Calculated properties

r2SCAN+rVV10 gives C8H6N4OS [P-1] a C 2p PDOS per atom integrated over occupied states of 2.7, a barycentre of the filled part of the C 2p band referenced to the valence band edge Ev of -5.54 eV, a H 1s PDOS per atom integrated over occupied states of 0.7, a barycentre of the filled part of the H 1s band referenced to the valence band edge Ev of -6.18 eV, an O 2p PDOS per atom integrated over occupied states of 4.8 and a barycentre of the filled part of the O 2p band referenced to the valence band edge Ev of -2.81 eV. r2SCAN predicts that PaLaRa2O6 [Fm-3m] has a La 5d PDOS per atom integrated over occupied states of 1.3, a barycentre of the filled part of the La 5d band referenced to the valence band edge Ev of -2.37 eV, a La 4f PDOS per atom integrated over occupied states of 0.3, a barycentre of the filled part of the La 4f band referenced to the valence band edge Ev of -1.28 eV, a Pa 6d PDOS per atom integrated over occupied states of 1.8 and a barycentre of the filled part of the Pa 6d band referenced to the valence band edge Ev of -2.76 eV. r2SCAN predicts that Cu2BaGe2 [I4/mmm] has a Ba 5p PDOS per atom integrated over occupied states of 6.0, a DOS-weighted average of E − EF over occupied Ba 5p states of -13.07 eV, a Cu 3d PDOS per atom integrated over occupied states of 9.7, a DOS-weighted average of E − EF over occupied Cu 3d states of -3.10 eV, a Ge 4s PDOS per atom integrated over occupied states of 1.6 and a DOS-weighted average of E − EF over occupied Ge 4s states of -8.33 eV. r2SCAN+rVV10 predicts that Sr3Pd [Cmcm] has a Pd 4d PDOS per atom integrated over occupied states of 9.7 and a DOS-weighted average of E − EF over occupied Pd 4d states of -2.83 eV. r2SCAN+rVV10 gives IrPdBr6 [C2/m] a Pd 4d PDOS per atom integrated over occupied states of 8.9, a DOS-weighted average of E − EF over occupied Pd 4d states of -2.23 eV, an Ir 5d PDOS per atom integrated over occupied states of 7.4, a DOS-weighted average of E − EF over occupied Ir 5d states of -2.80 eV, a Br 4p PDOS per atom integrated over occupied states of 5.2 and a DOS-weighted average of E − EF over occupied Br 4p states of -2.81 eV. r2SCAN gives Au4Ag2Sr [I4/mmm] an Ag 4d PDOS per atom integrated over occupied states of 9.9, a DOS-weighted average of E − EF over occupied Ag 4d states of -4.54 eV, an Au 5d PDOS per atom integrated over occupied states of 9.8 and a DOS-weighted average of E − EF over occupied Au 5d states of -4.28 eV. r2SCAN gives GaZn3Y [I4mm] an Y 4d PDOS per atom integrated over occupied states of 2.5, a DOS-weighted average of E − EF over occupied Y 4d states of -2.07 eV, a Zn 3d PDOS per atom integrated over occupied states of 9.9, a DOS-weighted average of E − EF over occupied Zn 3d states of -7.49 eV, a Ga 4s PDOS per atom integrated over occupied states of 1.4 and a DOS-weighted average of E − EF over occupied Ga 4s states of -6.81 eV. r2SCAN gives Sn4PdNiCa2 [Amm2] a Sn 5p PDOS per atom integrated over occupied states of 3.0 and a DOS-weighted average of E − EF over occupied Sn 5p states of -3.12 eV. r2SCAN+rVV10 gives TlTaOI4 [C2] a Tl 6s PDOS per atom integrated over occupied states of 1.9, a barycentre of the filled part of the Tl 6s band referenced to the valence band edge Ev of -4.28 eV, a Tl 6p PDOS per atom integrated over occupied states of 0.8, a barycentre of the filled part of the Tl 6p band referenced to the valence band edge Ev of -2.49 eV, a Ta 5d PDOS per atom integrated over occupied states of 2.9 and a barycentre of the filled part of the Ta 5d band referenced to the valence band edge Ev of -3.55 eV. r2SCAN gives Os2Si3 (osmium sesquisilicide) [Pbcn] an Os 5d PDOS per atom integrated over occupied states of 7.3, a barycentre of the filled part of the Os 5d band referenced to the valence band edge Ev of -3.11 eV, a Si 3p PDOS per atom integrated over occupied states of 2.6 and a barycentre of the filled part of the Si 3p band referenced to the valence band edge Ev of -4.41 eV. r2SCAN+rVV10 predicts that C10H21ClCuN3Si [P-1] has a N 2p PDOS per atom integrated over occupied states of 3.4, a barycentre of the filled part of the N 2p band referenced to the valence band edge Ev of -4.75 eV, a H 1s PDOS per atom integrated over occupied states of 0.6, a barycentre of the filled part of the H 1s band referenced to the valence band edge Ev of -5.43 eV, a Cu 3d PDOS per atom integrated over occupied states of 9.7 and a barycentre of the filled part of the Cu 3d band referenced to the valence band edge Ev of -0.80 eV. r2SCAN+rVV10 predicts that Sr3SbP [P21/c] has a Sb 5s PDOS per atom integrated over occupied states of 1.8, a barycentre of the filled part of the Sb 5s band referenced to the valence band edge Ev of -8.12 eV, a Sb 5p PDOS per atom integrated over occupied states of 4.9, a barycentre of the filled part of the Sb 5p band referenced to the valence band edge Ev of -1.24 eV, a P 3p PDOS per atom integrated over occupied states of 4.9 and a barycentre of the filled part of the P 3p band referenced to the valence band edge Ev of -1.05 eV.